Simulation summary

We ran r2SCAN+rVV10 on a-(Ta₂O₅)₀.₃₇(SiO₂)₀.₃₄₂(ZrO₂)₀.₂₈₈ (remark: a learned potential made the glass) and found that its mean Z*_O is -2.28 e, its mean Z*_Si is 3.85 e, its mean Z*_Ta is 5.82 e and its mean Z*_Zr is 5.19 e.
When a-Si₃₃C₁₁N₂₈H₂₈ (at.%, density 2.725 g/cm³) is calculated with r2SCAN+rVV10 (remark: a learned potential made the glass), the mean Z*_C is -1.99 e, the mean Z*_H is -0.14 e, the mean Z*_N is -2.56 e and the mean Z*_Si is 2.96 e.
We ran r2SCAN+rVV10 on amorphous Sn59In41 oxide (remark: a learned potential made the glass) and found that its mean Z*_In is 3.36 e, its mean Z*_O is -2.10 e and its mean Z*_Sn is 4.05 e.
When a-(TiO₂)₀.₆₁₃(SiO₂)₀.₃₁₂(Ta₂O₅)₀.₀₇₅ is calculated with r2SCAN+rVV10 (remark: a learned potential made the glass), the mean Z*_O is -2.27 e, the mean Z*_Si is 3.90 e, the mean Z*_Ta is 6.01 e and the mean Z*_Ti is 4.77 e.
We ran r2SCAN+rVV10 on a-(SiO₂)₀.₆₈(ZnO)₀.₃₂ (remark: a learned potential made the glass) and found that its mean Z*_O is -1.67 e, its mean Z*_Si is 3.18 e and its mean Z*_Zn is 1.99 e.
When a-Si₀.₇₉B₀.₂₁O₁.₃₇₈N₀.₃₄₅ is calculated with r2SCAN+rVV10 (remark: a learned potential made the glass; the cells have voids), the mean Z*_B is 2.18 e, the mean Z*_N is -1.95 e, the mean Z*_O is -1.66 e and the mean Z*_Si is 3.19 e.
When a-(ZrO₂)₀.₈₆₄(Al₂O₃)₀.₁₃₆ is calculated with r2SCAN+rVV10 (remark: a learned potential made the glass), the mean Z*_Al is 3.01 e, the mean Z*_O is -2.43 e and the mean Z*_Zr is 5.06 e.
When a-Si₄₆Te₁₄S₄₀ is calculated with r2SCAN+rVV10 (remark: a learned potential made the glass), the mean Z*_S is -1.49 e, the mean Z*_Si is 1.51 e and the mean Z*_Te is -0.80 e.
When amorphous Zn74Hf15Sn11 oxide is calculated with r2SCAN+rVV10 (remark: a learned potential made the glass), the mean Z*_Hf is 4.85 e, the mean Z*_O is -2.18 e, the mean Z*_Sn is 4.00 e and the mean Z*_Zn is 2.14 e.
We ran r2SCAN+rVV10 on a-(In₂O₃)₀.₃₈₈(SnO₂)₀.₄₅(Al₂O₃)₀.₁₆₃ (remark: a learned potential made the glass) and found that its mean Z*_Al is 2.92 e, its mean Z*_In is 3.31 e, its mean Z*_O is -2.08 e and its mean Z*_Sn is 3.98 e.
We ran r2SCAN+rVV10 on a-Al₀.₄₂Y₀.₃₂Hf₀.₂₆O₀.₉₀₂N₀.₄₈₆ (remark: a learned potential made the glass) and found that its mean Z*_Al is 2.70 e, its mean Z*_Hf is 4.40 e, its mean Z*_N is -2.78 e, its mean Z*_O is -2.35 e and its mean Z*_Y is 3.75 e.
When a-Si₁₁As₆Se₈₃ is calculated with r2SCAN+rVV10 (remark: a learned potential made the glass), the mean Z*_As is 1.63 e, the mean Z*_Se is -0.42 e and the mean Z*_Si is 2.31 e.